CdZnTeSe (R3m), (01-18) surface by r²SCAN+rVV10 -> surface energy 0.46 J/m2
CsSb2S4 (P-1), (110) surface by r²SCAN+rVV10 -> surface energy 0.31 J/m2
Zr3O5Cl2 (C2/m, monoclinic), (001) facet by r²SCAN -> surface energy 0.02 J/m2
WIr2Ga (P4/mmm, tetragonal), (110) facet, film thickness 8.0 Å by HSE (remark: doubtful: it includes the strain energy of another functional's geometry) -> surface energy 2.87 J/m2
BiAl(AsO3)(BO3) (P21, monoclinic), (10-1) facet by r²SCAN -> surface energy 0.74 J/m2
Mg2PdTe2 (I-42d, tetragonal), (100) facet by r²SCAN -> surface energy 0.46 J/m2
Cu(CO)(HSO4) (P21/c), (10-1) surface by r²SCAN+rVV10 -> surface energy 0.19 J/m2
ScNiCu (Imma, orthorhombic), (211) facet, spin-unpolarized by r²SCAN -> surface energy 1.72 J/m2
AgCuAl2Se4 (I-42m, tetragonal), (105) facet by r²SCAN -> surface energy 0.44 J/m2
HgSnAs2 (I-42d, tetragonal), (001) facet by r²SCAN+rVV10 -> surface energy 0.61 J/m2
NbNiAl (Amm2, orthorhombic), (010) facet by r²SCAN -> surface energy 2.35 J/m2
BaSbO2Cl (Cmcm), (010) surface, ending in half a plane of Cl over Ba by r²SCAN -> surface energy 0.38 J/m2
cubic double perovskite Sr2GaSbO6, (110) facet, a half layer of O termination above Sr2GaSbO2 by r²SCAN -> surface energy 1.54 J/m2
Zr4CoPd (P4/mcc, tetragonal), (100) facet, spin-unpolarized by r²SCAN -> surface energy 1.56 J/m2
CsRhSe2 (R3m), (11-20) surface, 3.9 Å film by GGA-PBEsol -> surface energy 0.43 J/m2
Lu3RhO6 (R-3, rhombohedral), (21-31) facet by r²SCAN+rVV10 (remark: may be polar) -> surface energy 1.80 J/m2
HfTeO5 (C2/c, monoclinic), (001) facet, a half layer of Te termination above O by r²SCAN -> surface energy 1.22 J/m2
Ba8As5Cl (I-4, tetragonal), (110) facet by r²SCAN+rVV10 -> surface energy 0.62 J/m2
ScNi3H (P63/mmc), (0001) surface, no spin by r²SCAN -> surface energy 1.74 J/m2
Ag3Sn5P6 (I-42m), (101) surface by r²SCAN (remark: may be polar) -> surface energy 0.72 J/m2
Pb2BrCl3 (C2/m, monoclinic), (20-1) facet by r²SCAN+rVV10 -> surface energy 0.19 J/m2
CaPtAl (Pbcm, orthorhombic), (010) facet, film thickness 11.3 Å by rev-vdW-DF2 (remark: doubtful: it includes the strain energy of another functional's geometry) -> surface energy 1.45 J/m2
cubic calcium hexafluorozirconate, (001) facet, film thickness 12.8 Å by GGA-PBEsol -> surface energy 0.31 J/m2
Ag2BeSnTe4 (I-4, tetragonal), (101) facet by r²SCAN -> surface energy 0.30 J/m2